Formula; Symmetry; Functional; Remark; Result
KZn(SO4)F; P4/n; r²SCAN; -; magnetic moment per formula unit 0.00 μB
CaTiTeO6; P312; HSEsol; -; total magnetic moment 0.00 μB/formula unit
strontium bismuth oxide Sr3BiO6; R-3; r²SCAN; -; net magnetic moment 1.0 μB per formula unit
intermetallic ThOs2Al; R-3m; GGA-PBEsol; -; total magnetic moment per formula unit 0.00 μB
Mg8Ni15PtO24; Cmm2; r2SCAN+U; -; M_tot 2.00 μB per formula unit
MnSb2O6; P-31m; r²SCAN; -; magnetic moment 0.00 μB/formula unit
CsPbIBr2; P4/mmm; r2SCAN+rVV10; -; total magnetic moment 0.00 μB per formula unit
layered Li2MnO3; -; HSE; -; magnetic moment 0.00 μB per formula unit
NiMn2TeO6; R3; r2SCAN+U; -; magnetic moment per formula unit 2.0 μB
intermetallic Co2Pt6Ni; Fmmm; r²SCAN; -; total magnetic moment per formula unit 7.23 μB
calcium chromium fluoride CaCr2F10; C2; PBE+U; -; total spin moment per formula unit 0.00 μB
titanium osmium iridium germanide Ti2OsIr2Ge2; I-42d; r²SCAN; -; total spin moment per formula unit 0.00 μB
intermetallic Hf2Zn; I4/mmm; r2SCAN+rVV10; -; magnetic moment per formula unit 0.00 μB
Ga2B3P5O20; P1; r²SCAN; -; total magnetic moment 0.00 μB/formula unit
sodium lithium copper sulfide Na2Li2Cu4S5; R-3m; r2SCAN+rVV10; -; magnetic moment 0.00 μB per formula unit
intermetallic LuSc5Rh4; P4/mmm; r²SCAN; the magnetic order is undecided; net magnetic moment 0.00 μB/formula unit
BaNi2SiO6; P2_1/m; r2SCAN+U; the magnetic order is undecided; net moment 1.0 μB/formula unit
intermetallic Ni3Pd; Cmmm; GGA-PBE; another spin order may be lower; net moment 2.09 μB/formula unit
cesium niobium oxide CsNb3O8; P2_1/m; HSE; -; magnetic moment per formula unit 0.00 μB
Sr3MnAsF5; R3m; r²SCAN; -; magnetic moment 0.00 μB per formula unit
RbBe2CN3; Amm2; r2SCAN+rVV10; -; magnetic moment 0.00 μB/formula unit
Na2Mg6(CO3)7; P321; HSE; -; magnetic moment 0.00 μB per formula unit
magnesium manganese fluoride MgMnF4; C2/c; r2SCAN+rVV10; other calculations of this phase find no net moment; total magnetic moment 5.00 μB per formula unit
tantalum niobium telluride TaNb3Te8; P-6m2; r2SCAN+rVV10; the magnetic order is undecided; total spin moment 1.6 μB per formula unit
FeZnO2; P4mm; rVV10; another spin order may be lower; magnetic moment per formula unit 3.12 μB
monoclinic TaNi3; -; LDA; -; M_tot 0.00 μB per formula unit
Mg6ZnFe17O31N; P1; r²SCAN; -; magnetic moment 5.00 μB per formula unit
intermetallic Ni3Al; P6_3/mmc; r²SCAN; the magnetic order is undecided; total spin moment 0.00 μB/formula unit
intermetallic Mn5Fe4Pd; P4/mmm; PBEsol+SOC; another spin order may be lower; total magnetic moment per formula unit 16.83 μB
RuCo2Ni2; C2/m; LDA; another spin order may be lower; total magnetic moment 3.95 μB/formula unit
La2ScFeO6; P4/mmm; TPSS; another spin order may be lower; total spin moment per formula unit 2.23 μB
nickel vanadium oxide NiV2O6; Pmc2_1; r2SCAN+U; the magnetic order is undecided; M_tot 2.00 μB per formula unit